orthorhombic ScB3N4 [Amm2, orthorhombic], Ima2 order by DFT-LDA (remark: doubtful: a label or description may not fit the structure that was computed) -> energy relative to the P-43m ordering -183.3 meV per atom